{"formula": "GeSc4Si3Ti4", "sg": "I4mm, tetragonal", "xc": "PET-OMAD-S (machine-learned potential)", "transverse acoustic velocity vT in polycrystalline form [km s⁻¹]": 3.658, "Debye temperature (elastic) [K]": 464.5}
{"formula": "ordered Zn0.75Cd0.25P2", "sg": "P1, triclinic", "xc": "SevenNet-0 (machine-learned potential)", "transverse acoustic velocity vT in polycrystalline form [km s⁻¹]": 2.024, "Debye temperature (elastic) [K]": 245.6}
{"formula": "Cd3MgS2Te2", "sg": "Pmm2", "xc": "DFT-r2SCAN", "transverse acoustic velocity vT in polycrystalline form [km s⁻¹]": 1.787, "Debye temperature (elastic) [K]": 194.0}
{"formula": "Cu3Hf3MoTi3W2", "sg": "Imm2, orthorhombic", "xc": "PET-MAD-S 1.6 (machine-learned potential)", "transverse acoustic velocity vT in polycrystalline form [km s⁻¹]": 2.182, "Debye temperature (elastic) [K]": 288.2}
{"formula": "B2Ba2CaS4Se2", "sg": "P-1, triclinic", "xc": "PET-OMAD-S (machine-learned potential)", "transverse acoustic velocity vT in polycrystalline form [km s⁻¹]": 2.112, "Debye temperature (elastic) [K]": 242.2}
{"formula": "Be2Hg4SeTe5", "sg": "Cm, monoclinic", "xc": "MACE-MPA-0+D3(BJ) (machine-learned potential)", "transverse acoustic velocity vT in polycrystalline form [km s⁻¹]": 1.492, "Debye temperature (elastic) [K]": 162.5}
{"formula": "Ba2Ga3Ge", "sg": "P6/mmm", "xc": "DFT-PBEsol", "transverse acoustic velocity vT in polycrystalline form [km s⁻¹]": 2.482, "Debye temperature (elastic) [K]": 270.8}
{"formula": "FeIr4", "sg": "R-3m, rhombohedral", "xc": "DFT-PBEsol", "transverse acoustic velocity vT in polycrystalline form [km s⁻¹]": 3.212, "Debye temperature (elastic) [K]": 444.8}
{"formula": "AgAuO2Sn", "sg": "C2/c, monoclinic", "xc": "DFT-PBEsol", "transverse acoustic velocity vT in polycrystalline form [km s⁻¹]": 1.387, "Debye temperature (elastic) [K]": 184.0}
{"formula": "KMgRbSe4Zn2", "sg": "Cm, monoclinic", "xc": "SevenNet-l3i5 (machine-learned potential)", "transverse acoustic velocity vT in polycrystalline form [km s⁻¹]": 1.734, "Debye temperature (elastic) [K]": 192.3}